Simulation summary

We ran dielectric-dependent PBE0 on a-Al$_{0.7}$Sn$_{0.3}$O$_{1.65}$ on top of GaN (remark: a learned potential made the glass) and found that its computed insulator bandgap E$_g$ is 5.10 eV.
When amorphous Ti0.9Ga0.1O1.95 on GaN is calculated with dielectric-dependent PBE0 (remark: a learned potential made the glass), the computed insulator bandgap E$_g$ is 4.77 eV.